First-principles data

Ru5GaAl6 in Immm
functional: DFT (r2SCAN)
DOS at the Fermi level: 0.15 per eV per atom

SnGeS3 in P2_1/c, In dopant on a Sn site (InSn), in the growth that favours it most
functional: r2SCAN+rVV10 with HSE06 band edges
midgap formation energy: 0.70 eV

MgAg2In in P6_3/mmc
functional: DFT (r2SCAN)
unscreened intraband plasma energy: 6.95 eV
minimum principal-axis bare plasma energy ħω_p,min: 5.38 eV
lowest-energy plasmon: 9.63 eV
−ε1/ε2 at 633 nm: 0.40
opaque-surface solar absorptance α_sol: 28 %
daylight transmittance of a 10 nm film: 20 %

PdAu7 in Fm-3m
functional: DFT (r2SCAN)
modulus of rigidity: 25.2 GPa
elastic modulus: 71.9 GPa
Poisson ratio (ν): 0.42
theoretical density: 18 g/cm³
hydrostatic bulk modulus: 158 GPa
universal anisotropy index (5G_V/GR + KV/KR − 6): 0.93

Ba2CdAs2 in Cmc2_1
functional: hybrid DFT (HSE06)
theoretical electronic band gap: 1.02 eV

HfZrO4 in Pc, Mg on Hf's site next to Sr on Hf's site, an ordered alloy
functional: DFT (r2SCAN)
remark: the host may rearrange around Mg_Hf–Sr_Hf(+2); the host may rearrange around Mg_Hf(+1); a lower state of Mg_Hf(+1) may be missing; the host may rearrange around Sr_Hf(+1)
association energy for Mg(Hf)[1+] + Sr(Hf)[1+] -> (Mg(Hf)-Sr(Hf))[2+] (positive means attraction): 1.16 eV

WNbC in P-3m1
functional: MS1
average DOS within approximately ±0.2 eV of the Fermi level: 0.370 states/eV per atom

Ti2P in P-62m
functional: DFT (r2SCAN)
DOS at the Fermi level: 0.90 per eV per atom